Computed values

compound & symmetry & system & functional & remark & result \\
\hline
ordered CuTe0.5S1.5 & Cc, No. 9 & - & r2SCAN & - & energy above hull 57 meV/atom; cohesive energy 3.29 eV/atom; density 4.82 g/cm³; formation energy with spin-orbit coupling -0.133 eV/atom \\
non-crystalline Ta2O5-ZrO2 (molar ratio 52.7:47.3) & - & - & r2SCAN+rVV10 & a learned potential made the glass & Cahill-Pohl minimum thermal conductivity at 300 K 0.86 W/(m K); Cahill-Pohl minimum thermal conductivity at high temperature 0.95 W/(m K); longitudinal speed of sound 4.62 km/s; transverse speed of sound 2.48 km/s \\
NbVN2 & Imm2, No. 44 & - & SevenNet-l3i5 (machine-learned potential) & - & volume 10.0 Å³/atom \\
Ag4TiSe4 & I-42m & - & r2SCAN & - & powder d 54.1 pm/V; largest d with pump and harmonic polarised alike 73.9 pm/V; Miller ratio 0.168 pm/V \\
CrPt7 & Fm-3m & - & r2SCAN & - & net magnetic moment 0.53 μB/atom \\
RhPt3 & Cmmm, No. 65 & - & r2SCAN & - & site moments (Rh) 0.80 μB \\
CaBi2O4 & C2/m & (001) surface, 18.3 Å film & PBEsol & - & surface electron affinity 3.72 eV \\
(100)-oriented ordered HgTe0.25S0.75 surface & Pmn21, No. 31 & terminated by Hg2TeS over Hg2S2 and, on the other side, terminated by Hg2S2 over Hg2TeS & r2SCAN+rVV10 & - & mean surface energy 0.25 J/m²; mean tensile surface stress averaged over directions 0.1 N/m \\
Ca8NiCoNb8O24 & P-1, No. 2 & spin-paired calculation & r2SCAN & - & volume 12.0 Å³/atom \\
YbCdGe & P-62m, No. 189 & - & r2SCAN+SOC & The undoped crystal's own electrons and holes change the coefficient by 10 μV/K or more up to 10²¹ per cm³ at 300 K, up to 10²¹ at 600 K and up to 10²¹ at 900 K, and the second set's often at heavier doping and lower temperature too. Those values, of which some even have their sign reversed, hang on the overlap, and on giving electrons and holes the same relaxation time. r2SCAN can close a real gap & undoped Seebeck coefficient (a, 300 K) -128 μV/K; undoped Seebeck coefficient (a, 600 K) -138 μV/K; undoped Seebeck coefficient (a, 900 K) -107 μV/K; undoped Seebeck coefficient (c, 300 K) -90 μV/K; undoped Seebeck coefficient (c, 600 K) -117 μV/K; undoped Seebeck coefficient (c, 900 K) -93 μV/K \\
MgCrO4 & Cmcm, No. 63 & Al atom occupying a Mg lattice site (AlMg), in equilibrium with the host's decomposition products & r2SCAN with HSE06 band edges & further charges may be stable & formation energy with Fermi level at valence band top (charge +1) -1.25 eV; formation energy with Fermi level at valence band top (charge 0) 1.37 eV \\
bilayer with BiOBr on top of PtTe2 & - & - & r2SCAN+rVV10 & unreliable, as it has next to no gap & binding energy 12.3 meV/Å²; spacing 3.65 Å; interface dipole -0.0400 eV \\
RbSr2NpO6 & P21/c & - & r2SCAN & - & energy above hull 27 meV/atom; cohesive energy 5.44 eV/atom; density 5.61 g/cm³; formation energy with spin-orbit coupling -2.912 eV/atom \\
Cu2HgSnSe3S & Cm, No. 8 & La atom occupying a Hg lattice site (LaHg), at the allowed chemical potentials that minimize its formation energy & r2SCAN with HSE06 band edges & - & formation energy with Fermi level in mid gap 1.28 eV \\
NiIr2Ga3 & P4/mmm, No. 123 & - & r2SCAN & - & volume 13.2 Å³/atom \\
CaAg(SeO3)2 & C2/c, No. 15 & - & r2SCAN shifted to the HSE06 gap & - & refractive index at 589 nm (nearly perpendicular to the bc plane) 2.50; refractive index at 589 nm (at 7° from b) 1.92; refractive index at 589 nm (at 10° from c) 2.27 \\
RhGeSb & P21/c, No. 14 & - & r2SCAN & - & reflectance (450 nm) 51 %; reflectance (550 nm) 47 %; reflectance (633 nm) 42 %; reflectance (650 nm) 42 % \\
Ti3NbSe8 & R-3m, No. 166 & - & r2SCAN+rVV10 & - & permittivity at 633 nm (ε1) 0.27; permittivity at 633 nm (ε2) 6.5 \\
Cs2Bi2NpS6 & C2/m, No. 12 & - & r2SCAN+rVV10 & - & hole mass (at 9° from the normal to the ab plane) 9.5 m_e; hole mass (along b) 18 m_e \\
Eu2Mo2O7 & R-3m, No. 166 & - & r2SCAN+U & - & volume 12.9 Å³/atom \\
MgYIr2Ga2 & P-3m1, No. 164 & (0001)-plane biaxial strain: +1% & PBEsol & - & density of states within about 0.2 eV of the Fermi level 0.315 states/eV per atom; energy relative to the unstrained cell 2.738 meV/atom; mean in-plane stress, positive in tension 2.563 GPa \\
P63/mcm Ti5Si3(10-10) on Pnma Ca2Si(011) & - & - & r2SCAN+rVV10 & this method failed a lab check: work of separation & work of separation 2.21 J/m² \\
Pm-3m PrMg(100) on Fm-3m BaS(100) & - & - & r2SCAN+rVV10 & - & shortest distance across 2.90 Å; interface dipole 0.595 eV \\
Y2CN2O2 & P-3m1, No. 164 & - & PBEsol & without LO-TO splitting & highest zone-center phonon frequency 2112 cm-1 \\
Ba2Sr2BeO5 & Pmc21, No. 26 & - & r2SCAN & - & net magnetic moment 0.00 μB/atom \\
Heusler Co2TiSn & - & - & r2SCAN & - & colour CIELAB (L*) 81; colour CIELAB (a*) -4; colour CIELAB (b*) 2; colour CIELAB (C*) 4 \\
C17H16HgO2S2 & P21, No. 4 & - & r2SCAN+rVV10 shifted to the HSE06 gap & - & onset of direct absorption at 1 per μm 2.97 eV; calculated onset above band gap 0.02 eV; onset of direct absorption at 10 per μm 3.00 eV; direct absorption at 589 nm 0.00 per μm; efficiency of an ideal solar cell 0.5 μm thick by direct absorption 4.9 % \\
Ir3Zn2Ga2 & R-3m, No. 166 & - & r2SCAN & - & elastic constant (C11) 298 GPa; elastic constant (C12) 169 GPa; elastic constant (C13) 122 GPa; elastic constant (C33) 279 GPa; elastic constant (C44) 36.6 GPa; elastic constant (C14) 1.7 GPa \\
Y8CSe3S3 & R-3m, No. 166 & - & r2SCAN & - & states at the Fermi level per eV per atom of its element (Y 4d) 0.70; states at the Fermi level per eV per atom of its element (C 2p) 0.048; states at the Fermi level per eV per atom of its element (Se 4p) 0.069; states at the Fermi level per eV per atom of its element (S 3p) 0.056 \\
FeCu3 & R-3m, No. 166 & - & r2SCAN & - & magnetisation 0.71 T; spin polarisation at Fermi level -37 % \\
ZnIrTaO6 & P42nm, No. 102 & - & r2SCAN & - & electron mass (in the ab plane) 2.7 m_e \\
Pu2Ni4GaSi3 & P-4m2, No. 115 & - & r2SCAN & - & mean Bader charge (Pu) 1.45 e; mean Bader charge (Ni) -0.67 e; mean Bader charge (Ga) 0.11 e; mean Bader charge (Si) -0.12 e \\